Computed values

crystal & space group & system & functional & remark & result \\
\hline
tin phosphide Sn$_{2}$P & Cmcm & - & r2SCAN meta-GGA & - & shear modulus 32.5 GPa; Young's modulus 82.1 GPa; Poisson ratio 0.26; density 6.13 g/cm³; hydrostatic bulk modulus 57.1 GPa; universal anisotropy index 1.2 \\
LaIrAl$_{2}$ intermetallic & R3m & (11-20) surface, film thickness 10.9 Å & vdW-DF3-opt2 & doubtful: it includes the strain energy of another functional's geometry & surface energy 1.39 J/m² \\
Tl$_{2}$Ge$_{3}$Cl$_{8}$ & C2/m & - & r²SCAN+rVV10 & - & electrons per atom (filled shells, Tl 6s) 2.0; band centre from the valence band top (filled shells, Tl 6s) -3.72 eV; electrons per atom (filled shells, Tl 6p) 0.7; electrons per atom (filled shells, Ge 4s) 1.9; band centre from the valence band top (filled shells, Ge 4s) -5.95 eV; electrons per atom (filled shells, Ge 4p) 1.5 \\
cesium barium cadmium oxide Cs$_{2}$BaCd$_{2}$O$_{4}$ & C2/m & - & r²SCAN shifted to the HSE06 gap & - & onset of direct absorption at 1 per μm 3.00 eV; calculated onset above band gap 0.18 eV; onset of direct absorption at 10 per μm 4.01 eV; direct absorption at 589 nm 0.00 per μm; efficiency of an ideal solar cell 0.5 μm thick by direct absorption 4.6 % \\